Calculated properties

Calculations on mobile holes (h⁺) in AgZnGaSe3 [Cm] with HSE06 + SOC yield a peak τ-scaled power factor σS²/τ at 300 K of 13 ×10¹⁰ W/(m K² s), a peak τ-scaled power factor σS²/τ at 600 K of 24 ×10¹⁰ W/(m K² s) and a peak τ-scaled power factor σS²/τ at 900 K of 33 ×10¹⁰ W/(m K² s). Calculations on Hf2TiPd4P4 [Pm] (uniaxial [001] strain of -2.25%, laterally clamped) with DFT-r2SCAN yield a mean distance to the closest neighbouring atom of 2.418 Å, a shortest center-to-vertex distance in the Ti coordination polyhedron of 2.423 Å and a d_max from Ti to its first coordination shell of 3.007 Å. Calculations on CsCdSnCl5 [C2/c] with r²SCAN+rVV10 yield a Cd–Cl nearest-neighbor distance of 2.47 Å, a Sn–Cl nearest-neighbor distance of 2.72 Å and a Cs–Cl nearest-neighbor distance of 3.37 Å. With r²SCAN+rVV10, we obtain for C19H11Br2NO [P-1] an effective mass of holes at 14° to the ac-plane normal of 2.8 m_0, an effective mass of holes at an angle of 18° to [111] of 5.1 m_0 and an effective mass of holes at an angle of 14° to [10−1] of 20 m_0.